DFT results

MACE-MPA-0 (machine-learned potential) predicts that La2ZrTiGe2 (P-4m2) has a cell volume V of 145.6 Å³ and a number of formula units Z of 1.

rigid-ion Morse (force field) predicts that MgZnO₂ (R3m) has a cell volume V (hexagonal axes) of 142.6 Å³ and a number of formula units Z of 3.

PBEsol gives CaSc2O3F (Cmcm) a cell volume V of 333.5 Å³ and a number of formula units Z of 4.

optB88-vdW gives CsLuZnF₆ (P312) a cell volume V (Z = 1) of 171.7 Å³.